1. ordered Ga$_{0.8}$Al$_{0.2}$P$_{0.6}$As$_{0.4}$ (11$\bar{2}$0) (R3m), d$_{slab}$ = 3.9 Å: optB88-vdW (remark: doubtful: it includes the strain energy of another functional's geometry) surface energy per unit area 0.70 J m-2
2. Ba$_2$CuWO$_6$ (112) (I4/mmm), terminated by half a layer of O over O: DFT (r2SCAN) surface energy per unit area 0.86 J m-2
3. Cu2ZnSnTe2Se2 (P1), (20-1) surface: DFT (r2SCAN) (remark: may be polar) surface energy per unit area 0.42 J m-2
4. LuFe4As2 (P42/mnm), (100) surface: DFT (r2SCAN) surface energy per unit area 1.54 J m-2
5. YPdSi$_2$ (041) (Cmcm): r²SCAN+rVV10 surface energy per unit area 1.45 J m-2
6. CoVS$_3$ (100) (P2$_1$/m), d$_{slab}$ = 11.6 Å: r²SCAN+rVV10 surface energy per unit area 1.15 J m-2
7. Ta$_2$WC$_3$ (10$\bar{1}$0) (P6$_3$mc): DFT (PBEsol) surface energy per unit area 3.02 J m-2
8. Li$_3$CuNb$_8$O$_{22}$ (010) (P1): DFT (r2SCAN) surface energy per unit area 0.90 J m-2